First-principles data

compound & space group & method & energy above the ground-state hull [meV/atom] & cohesive energy per atom [eV/atom] & density of states at the Fermi level [per eV per atom] & unenhanced Sommerfeld coefficient γ [mJ/(mol K²)] & density ρ [g/cc] \\
\hline
AlPdLu & P-62m & r²SCAN & 16 & 4.91 & 0.57 & 4.05 & 9.03 \\